[PBE] Pt3NiGeSi3 (Pm): volume of the conventional unit cell = 119.9 Å³, number of atoms in the cell = 8
[PBEsol] Hg3Zn2CdSe3Te3 (Cm): volume of the conventional unit cell = 702.2 Å³, number of atoms in the cell = 24